Simulation summary

Q: What does r2SCAN give for Cu2PtS4 (Imma)?
A: The energy above hull is 43 meV/atom, the cohesive energy is 3.93 eV/atom, the states at Fermi level is 0.39 per eV per atom, the unenhanced Sommerfeld coefficient is 6.51 mJ/(mol K²), the density is 6.23 g/cm³ and the formation energy with spin-orbit coupling is -0.319 eV/atom.

Task: estimate the r2SCAN result for Lu2Ni12P7 (#174).
Answer: energy above hull 0.0 meV/atom, cohesive energy 5.00 eV/atom, states at Fermi level 0.47 per eV per atom, unenhanced Sommerfeld coefficient 23.5 mJ/(mol K²) and density 8.39 g/cm³

In the lab, Cd2Re2O7 (Fd-3m) shows a Sommerfeld coefficient of 30.2 mJ/(mol K²) and a density of 8.82 g/cm³ (pyrochlore, single crystal, pycnometry).
Q: What does r2SCAN give for Cd2Re2O7 (Fd-3m)?
A: The energy above hull is 0.0 meV/atom, the cohesive energy is 4.92 eV/atom, the states at Fermi level is 0.23 per eV per atom, the unenhanced Sommerfeld coefficient is 5.9 mJ/(mol K²), the density is 8.79 g/cm³ and the formation energy with spin-orbit coupling is -1.541 eV/atom.

Q: What does r2SCAN give for Ti6MnSe2 (P-62m)?
A: The energy above hull is 33 meV/atom, the cohesive energy is 4.66 eV/atom, the states at Fermi level is 0.60 per eV per atom, the unenhanced Sommerfeld coefficient is 12.78 mJ/(mol K²) and the density is 5.88 g/cm³.

Task: estimate the r2SCAN result for ordered Hf0.5Zr0.5Pt3 (#123).
Answer: energy above hull 10 meV/atom, cohesive energy 6.89 eV/atom, states at Fermi level 0.06 per eV per atom, unenhanced Sommerfeld coefficient 0.60 mJ/(mol K²), density 18.48 g/cm³ and formation energy with spin-orbit coupling -1.096 eV/atom

Q: What does r2SCAN give for NiPt2Zn (#139)?
A: The energy above hull is 6 meV/atom, the cohesive energy is 4.75 eV/atom, the states at Fermi level is 0.62 per eV per atom, the unenhanced Sommerfeld coefficient is 5.88 mJ/(mol K²), the density is 15.62 g/cm³ and the formation energy with spin-orbit coupling is -0.355 eV/atom.

Q: What does r2SCAN give for ZrAuZn (#71)?
A: The energy above hull is 19 meV/atom, the cohesive energy is 4.04 eV/atom, the states at Fermi level is 0.46 per eV per atom, the unenhanced Sommerfeld coefficient is 3.27 mJ/(mol K²), the density is 11.17 g/cm³ and the formation energy with spin-orbit coupling is -0.544 eV/atom.

In experiments on FeTaTe4 (C2/m), the density is 8.427 g/cm³ (α, single crystal, 85 K, single-crystal X-ray diffraction).
Q: What does r2SCAN+rVV10 give for FeTaTe4 (C2/m)?
A: The energy above hull is 20 meV/atom, the cohesive energy is 4.13 eV/atom, the states at Fermi level is 0.23 per eV per atom, the unenhanced Sommerfeld coefficient is 3.30 mJ/(mol K²), the density is 8.07 g/cm³ and the formation energy with spin-orbit coupling is -0.249 eV/atom.